Simulation summary

orthorhombic Ba$_5$SrZn$_6$ in Cmmm, orthorhombic / r²SCAN / reflection dip wavelength λ$_{dip}$ 660 nm / dip reflectance 53 %
trigonal RuCoAg$_2$Al$_6$ in P3m1, trigonal / SevenNet-0 (machine-learned potential) / lowest optical phonon frequency at Γ (imaginary shown as negative) 56.85 cm⁻¹
tetragonal Mn$_2$CoRu in P4/mmm, tetragonal / r²SCAN + spin-orbit coupling / Co orbital moment for magnetization along the a axis 0.042 μB
Pt(100) on a RuP$_2$(101) substrate / r²SCAN+rVV10 / shortest nearest-neighbour distance across the interface 2.25 Å / interface dipole 0.71 eV
cubic GaN(100) grown on SiC(100) (F-43m), lattice match 2 / r²SCAN+rVV10 with HSE06 band edges (remark: this method missed its lab check) / conduction band lineup (GaN measured from SiC) 0.47 eV [observed: the interface of SiC with GaN: conduction band offset = 0.62 eV (in size, on 6H-SiC, type-II)]
tetragonal EuMg$_2$H$_6$ in P4/mmm, tetragonal, neutral $\mathrm{Va_{H}}$ (14-fold site), 36-site supercell / r²SCAN / theoretical E$_{gap}$ (HOMO-LUMO) 0.000 eV
KTl2NiBr6 in P21/c / r²SCAN+U+rVV10 / heat of formation -0.9 eV atom⁻¹
orthorhombic CaMgSi in Pnma, orthorhombic / PBE / heat of formation -0.4 eV atom⁻¹